Calculated properties

Calculations on Sc5Zr5N4 (P-3m1, trigonal) with DFT (PBEsol) yield a cell volume (Z = 1) of 225.5 Å³.
With vdW-DF3-opt2, we obtain for BiCuO2 (P2_1/m, monoclinic) a cell volume of 130.2 Å³ and a number of atoms in the cell of 8.
With DFT (PBE), we obtain for BaSnHfZrO6 (R3m) a cell volume (hexagonal axes, Z = 3) of 451.0 Å³.
Calculations on MgW2MoN6 (P1) with r2SCAN meta-GGA yield a cell volume (Z = 1) of 111.5 Å³ and a volume per atom of 11.15 Å³.
Calculations on In11Sb3O24 (P1, triclinic) with r2SCAN meta-GGA yield a cell volume (Z = 1) of 465.9 Å³.
Calculations on zinc blende SiGe with SevenNet-l3i5 (machine-learned potential) yield a cell volume of 175.0 Å³ and a number of formula units Z of 4.
Calculations on ScAl2 (P6/mmm, hexagonal) with DFT (PBEsol) yield a cell volume of 53.94 Å³, a number of formula units Z of 1 and a volume per atom of 17.98 Å³.
With rMS-RPBEl, we obtain for Y3Ag3ZrTe8 (R-3m, rhombohedral) a cell volume (hexagonal axes) of 1388 Å³ and a number of atoms in the cell of 45.